α-Y2Si2O7 by DFT-r2SCAN → volume of the unit cell (44 atoms) 525.8 Å³, volume per atom 11.95 Å³
B2 PdAl (Pm-3m, no. 221) by DFT-r2SCAN → unit cell volume (2 atoms) 28.38 Å³
bcc Rb by PET-OMAD-S (machine-learned potential) → unit cell volume 169.0 Å³, number of atoms in the cell 2
Cu2TlAlSe4 (I-4, no. 82) by DFT-r2SCAN → unit cell volume (Z = 2) 377.5 Å³, volume per atom 23.59 Å³
rock-salt KI by r²SCAN+D4 → unit cell volume (8 atoms) 351.4 Å³
Ag2Al2SSe3 (C2, no. 5) by DFT (LDA) → conventional cell volume 357.9 Å³, number of formula units Z 2
CaFeOTe (Cmcm, no. 63) by DFT-PBEsol → unit-cell volume (16 atoms) 310.0 Å³
Co8NiGe (Cmmm, no. 65) by DFT-r2SCAN → unit cell volume (20 atoms) 220.8 Å³
NiB (P63/mmc, no. 194) by DFT-PBEsol → cell volume V (Z = 2) 32.56 Å³
KLi2As (Pmmn, no. 59) by DFT-HSE06 → conventional cell volume (8 atoms) 185.4 Å³, volume per atom 23.17 Å³
KScP2O7 (P312, no. 149) by DFT-r2SCAN → unit cell volume (Z = 1) 147.9 Å³, volume per atom 13.45 Å³
Mg2SiO4 (Fd-3m, no. 227) by DFT-PBE → volume of the conventional unit cell 541.2 Å³, number of formula units Z 8, volume per atom 9.664 Å³
Si4AsN3O2 (P1, no. 1) by DFT (LDA) → unit cell volume 131.8 Å³, number of formula units Z 1, volume per atom 13.18 Å³
CdSe (P63/mmc) by DFT-r2SCAN → cell volume 93.13 Å³, number of formula units Z 2, volume per atom 23.28 Å³
CsCl-type NiAl by DFT-r2SCAN → unit cell volume (Z = 1) 23.48 Å³
Er2HfSeS4 (Pnma, no. 62) by DFT-r2SCAN → unit cell volume 653.4 Å³, number of formula units Z 4, volume per atom 20.42 Å³